{"formula": "AgMo3", "sg": "Pm-3m", "xc": "PBE", "N(E) within ~0.2 eV of E_F [states/eV per atom]": 0.602, "Fermi-surface average of v_F [10⁵ m/s]": 6.377}
{"formula": "trigonal MgBe2P2", "sg": "P-3m1, trigonal", "xc": "HSEsol", "calculated bandgap [eV]": 1.2}
{"formula": "orthorhombic CaInN", "sg": "Cmcm, orthorhombic", "xc": "r2SCAN+rVV10", "E_form [eV/atom]": -0.8}
{"formula": "trigonal TiWSi", "sg": "P3m1, trigonal", "xc": "PBE", "atomic volume [Å³/atom]": 16}
{"formula": "hexagonal ScWB4", "sg": "P6/mmm, hexagonal", "xc": "r2SCAN", "ρ [g/cm³]": 8.21, "cohesive energy per atom [eV/atom]": 6.76, "N(E_F) [per eV per atom]": 0.26}
{"formula": "trigonal ZrV2O6F2", "sg": "P-3m1, trigonal", "xc": "r2SCAN+rVV10", "atomic volume [Å³/atom]": 15}
{"formula": "triclinic ordered Sn0.5Ge0.5S", "sg": "P1, triclinic", "xc": "PBEsol", "hole effective mass (harmonic mean over directions) [m₀]": 0.401}
{"formula": "beta-carborundum", "case": "ε = +2.4% along [001], all other strain components zero", "xc": "GW (G0W0 from LDA)", "calculated bandgap [eV]": 2.1, "experiment": "unstrained SiC (3C, F-43m): band gap = 2.23 eV (298 K, indirect)"}
{"formula": "ZnTe:P ([P] = 10^16.5 cm⁻³, growth temperature 700 °C, anion share 0.6)", "xc": "VASP (PBEsol with hybrid band edges)", "base-10 logarithm of the hole concentration per cm³": 16.60, "acceptor ionization energy [eV]": 0.0447, "supersaturation Δμ [eV]": -0.636}
{"formula": "BiSbSe3", "sg": "R3m", "case": "sheet, 2 layers", "xc": "optB86b-vdW", "remark": "doubtful: it includes the strain energy of another functional's geometry", "cleaving energy [J m⁻²]": 0.4}
{"formula": "monoclinic HfTaSe2Te2", "sg": "Pm, monoclinic", "case": "2D form, 2L", "xc": "PBE+D3(BJ)", "cleaving energy [J m⁻²]": 0.6}
{"formula": "tetragonal Na2Y2Mn3O10", "sg": "I4/mmm, tetragonal", "xc": "PBE+U", "atomic volume [Å³/atom]": 11}
{"formula": "tetragonal NbCo2Rh5", "sg": "P4/mmm, tetragonal", "xc": "r2SCAN", "atomic volume [Å³/atom]": 14}
{"formula": "YCuS2", "sg": "P3m1", "xc": "r2SCAN+rVV10", "calculated lowest direct bandgap [eV]": 2.22}
{"formula": "LaB2O4Cl", "sg": "P-1", "xc": "r2SCAN", "E_form [eV/atom]": -3.0}
{"formula": "monoclinic Na5Ni3F18", "sg": "C2, monoclinic", "xc": "r2SCAN+U", "remark": "the magnetic order is undecided", "max. atomic moment [μB]": 0.43, "magnetization [T]": 0.03, "energy advantage of parallel spin alignment over the best alternative arrangement [meV per magnetic atom]": 0.0}